First-principles data

compound	symmetry	system	functional	remark	result
Sr2InTaO6	P2_1/c, #14	F_O center, site 4e at 0.19 0.02 0.26	r2SCAN with HSE06 band edges	further charges may be stable	trap level E_t − E_v (0/+) 4.89 eV; trap depth E_c − E_t (0/+) 0.95 eV; trap level E_t − E_v (-/0) 5.06 eV; trap depth E_c − E_t (-/0) 0.78 eV
CsNaTe	P4/nmm	Te vacancy	r2SCAN+rVV10 with HSE06 band edges	further charges may be stable	trap level E_t − E_v (+/2+) 1.03 eV; trap depth E_c − E_t (+/2+) 1.87 eV; trap level E_t − E_v (0/+) 2.12 eV; trap depth E_c − E_t (0/+) 0.78 eV
Sr2CoTaO6	Fm-3m, #225	Ti_Ta center	HSE06	further charges may be stable	trap level E_t − E_v (-/0) 0.93 eV; trap depth E_c − E_t (-/0) 3.05 eV
Cs2O2	Immm	F on O's site	DD-RSH-CAM	further charges may be stable	trap level E_t − E_v (-/0) 3.30 eV; trap depth E_c − E_t (-/0) 2.01 eV
beta-distrontium silicate	P2_1/c, #14	N_O center, site 4e at 0.29 0.0 0.57	HSE06	-	trap level E_t − E_v (-/0) 2.97 eV; trap depth E_c − E_t (-/0) 3.37 eV
quartz-type boron arsenate	P3_121, #152	Si_As center	r2SCAN with HSE06 band edges	further charges may be stable	trap level E_t − E_v (-/0) 2.15 eV; trap depth E_c − E_t (-/0) 4.42 eV
As2O5 (diarsenic pentoxide)	P2_12_12_1, #19	Ge_As center, site 4a at 0.12 0.65 0.9	HSE06	-	trap level E_t − E_v (0/+) 0.67 eV; trap depth E_c − E_t (0/+) 3.10 eV; trap level E_t − E_v (-/0) 1.10 eV; trap depth E_c − E_t (-/0) 2.67 eV
A-type lanthanum(III) oxide	-	F_O-O_i complex	PBE0	F_O–O_i(-1) has rearranged away from the named sites; the host may rearrange around F_O–O_i(-3)	trap level E_t − E_v (3-/-) 5.48 eV
wurtzite AlN	P63mc	C on N's site next to Zr on Al's site	r2SCAN	-	trap level E_t − E_v (+/3+) -0.62 eV; trap level E_t − E_v (0/+) 0.68 eV; trap level E_t − E_v (-/0) 4.90 eV
LiNbO3-type zinc tin trioxide	R3c, #161	Sn_i center	HSE06	further charges may be stable	trap level E_t − E_v (0/+) 3.13 eV; trap depth E_c − E_t (0/+) 0.01 eV
Al2GeO4F2	Pnma, #62	Ge_Al center	HSE06	-	trap level E_t − E_v (-/+) 5.21 eV; trap depth E_c − E_t (-/+) 1.26 eV
BaCaGa4O8	Imm2	Ga on Ca's site	HSE06	-	trap level E_t − E_v (-/+) 4.01 eV; trap depth E_c − E_t (-/+) 0.91 eV